Calculated properties

Crystal	Symmetry	Method	Electronic specific heat coefficient C_el/T [mJ/(mol K²)]
SrNiCu2	R-3m	PBEsol+DMFT	5.636